Measured properties

Mn1.08Bi (QHTP (quenched high-temperature phase)) by measurement -> Sommerfeld coefficient 7.1 mJ/(mol K²)